Y2Rh5ZnB2 [P4/mbm] | r2SCAN | 2p-projected electron count per B site in the occupied bands: 2.4 | centre of gravity of the occupied B 2p states with respect to the Fermi energy: -4.04 eV
Sc8RhGa2 [C2/m] | r2SCAN | shear modulus μ: 30.6 GPa | E-modulus: 80.6 GPa | Poisson's ratio σ: 0.32 | volumetric mass density: 4.31 g/cm^3 | hydrostatic bulk modulus: 73.6 GPa | universal anisotropy index (5G_V/GR + KV/KR − 6): 1.2
Be3V2O8 [C2], (001) surface | r2SCAN | surface energy σ: 0.6 J/m^2
Ba3Al2Si3 [Cmcm] | vdW-DF3-opt2 | volumetric mass density: 4.21 g/cm^3 | energy relative to competing phases: 38 meV atom⁻¹ | N(EF): 0.32 per eV per atom
TeSO4 [Ima2] | B1WC | calculated bandgap: 4.4 eV
Ti6C5O [P4/mmm] | r2SCAN | volumetric mass density: 4.99 g/cm^3 | energy relative to competing phases: 45 meV atom⁻¹ | cohesive energy: 7.05 eV atom⁻¹ | N(EF): 0.22 per eV per atom
Sr2MgWO6 [Fm-3m] | r2SCAN | V/N: 12 Å3/atom
KAsO3 [P-1] | r2SCAN | elastic constant C24: 0.1 GPa | elastic constant C25: 1.5 GPa | elastic constant C26: -1.9 GPa | elastic constant C34: -1.4 GPa | elastic constant C35: 2.0 GPa | elastic constant C36: 0.6 GPa